First-principles data

Formula & Space group & Case & Theory & Result \\
\hline
NaSc(SO4)2 & C2/m & - & DD-r2SCANH & excess of the least direct gap over the band gap by DD-r2SCANH 0.00 eV \\
Sr2HgWO6 & C2/m & - & DFT (r2SCAN) & hole mass in the heaviest direction 29.2 mₑ; holes' distance to the next band at their edge 0.40 eV; electrons' least distance to the next band, among the states near their edge 1.21 eV; holes' least distance to the next band, among the states near their edge 0.25 eV \\
CuZnTeI & Pmm2 & - & r2SCAN with spin-orbit coupling & share of the conduction edge's spins on one axis in r2SCAN 83 %; valley splitting of the valence edge in r2SCAN 0.000 meV \\
filled skutterudite CeFe4P12 & Im-3 & - & DFT (r2SCAN) & density 5.22 g/cm³; energy above competing phases -41 meV/atom; cohesive energy 4.32 eV/atom \\
HfSTe & P3m1 & sheet, 3 layers & PBE+D3(BJ) & cleavage energy 0.49 J/m² \\
ordered Ge0.75Si0.25 & R-3m & - & DFT-PBEsol & calculated band gap 0.19 eV \\
VCo2B6 & P6/mmm & - & DFT (r2SCAN) & density 5.58 g/cm³; energy above competing phases 225 meV/atom; cohesive energy 5.87 eV/atom; states at Fermi level 0.49 per eV per atom \\
Tl2S (dithallium sulfide) & P-3m1 & - & r2SCAN+rVV10 & barrier to sliding 3.03 meV/Å²; barrier to sliding, at the harder gap if there are two 3.03 meV/Å² \\
WN & P3m1 & neutral N vacancy, 36-atom cell & DFT-PBEsol & density of states within about 0.4 eV of the Fermi level 0.647 states/eV per atom \\
AgTiO2F & Ima2 & - & DFT (r2SCAN) & electronic permittivity by r2SCAN 5.61 \\
30% WS2-alloyed WSe2:Nb (N_Nb = 10^19.2 cm⁻³, T_growth = 950 °C, anion share = 0.7) & - & - & r2SCAN & log10 of the holes per cm³ 18.76; supersaturation -0.925 eV \\
RbAuO & I4/mmm & - & DFT (r2SCAN) & least direct gap in r2SCAN, from whose bands the model starts 1.87 eV \\